Simulation summary

Compound	Symmetry	Functional	Result
ordered Ba₀.₅Sr₀.₅SO₄	#164	MACE-MPA-0 (machine-learned potential)	modulus of rigidity (Hill average) 20.16 GPa; VRH Young's modulus 53.17 GPa; C11 80.88 GPa; C12 38.42 GPa; C13 31.35 GPa; C33 76.05 GPa
ordered ZnSi₀.₅Ge₀.₅P₁.₅Sb₀.₅	#1	LDA	modulus of rigidity (Hill average) 49.32 GPa; VRH Young's modulus 123.1 GPa; highest zone-center phonon frequency of the computed cell 464.5 1/cm; energy relative to the composition-weighted average of Zn₂Si₂P₃Sb and Zn₂Ge₂P₃Sb in their C2 forms -0.184 meV/atom; isotropic Poisson ratio (VRH) 0.248; longitudinal sound speed in the polycrystalline material 5.713 km s⁻¹